Calculated properties

As₁₃Ho₁₄Si₃ [P6̄m2, hexagonal]; r2SCAN (remark: 4f moments left out); net moment per formula unit 0.00 μB
AgBi₂Te₄ [P1̄, triclinic]; r2SCAN+rVV10; total spin moment per formula unit 0.00 μB
MnO₃Zn [R32, rhombohedral]; r2SCAN; net moment 0.00 μB/formula unit
CaCu₂Zn₃ [P6/mmm, hexagonal]; PBEsol; magnetic moment 0.00 μB/formula unit